DFT results

- Hf2ZrS6 [R-3], sheet, 2 layers: PBE+D3(BJ) cleaving energy 0.42 J/m2
- bismuth telluroiodide (BiTeI) [No. 156], sheet, 2 layers thick: LDA cleaving energy 0.22 J/m2
- Janus SnSSe [No. 156], sheet, 4 layers thick: PBE+D3(BJ) cleaving energy 0.37 J/m2
- chromium(III) oxychloride (CrOCl) [No. 59], sheet, 1L nanosheet: vdW-DF-C09 cleaving energy 0.32 J/m2
- ordered Nb0.5Ta0.5O2 [No. 8], sheet, 1L nanosheet: PBE+D3(BJ) cleaving energy 0.45 J/m2
- In3Ga3Se4Te2 [No. 8], sheet, 1L nanosheet: PBE+D3(BJ) cleaving energy 0.31 J/m2
- gallium telluride (GaTe) [No. 160], sheet, 3 layers thick: PBE+D3(BJ) cleaving energy 0.32 J/m2
- TiGePTe2 [No. 160], sheet, 3 layers thick: r2SCAN+D3(BJ)-ATM cleaving energy 0.36 J/m2
- ordered InSe0.5S0.5 [No. 160], sheet, 2 layers thick: r2SCAN+D3(BJ) cleaving energy 0.27 J/m2
- CuAlSe2 [Amm2], sheet, 3 layers: rev-vdW-DF2 cleaving energy 0.35 J/m2
- ordered Sn0.75Ge0.25O [No. 107], sheet, 1L nanosheet: rev-vdW-DF2 cleaving energy 0.42 J/m2
- SnHfO3 [No. 148], sheet, 1L nanosheet: rev-vdW-DF2 cleaving energy 0.19 J/m2
- Bi2Sb2SeTe5 [No. 12], sheet, 1L nanosheet: SevenNet-0+D3(BJ) (machine-learned potential) cleaving energy 0.40 J/m2
- Hg2PBr [No. 160], sheet, 2 layers thick: PBE+D3(BJ) cleaving energy 0.33 J/m2
- BiSbTe3 [P2/m], sheet, 2 layers: MACE-MPA-0 (machine-learned potential) (remark: doubtful: it includes the strain energy of another functional's geometry) cleaving energy 0.06 J/m2
- BiSbSeTe2 [No. 10], sheet, 1L nanosheet: PBE+D3(BJ) cleaving energy 0.43 J/m2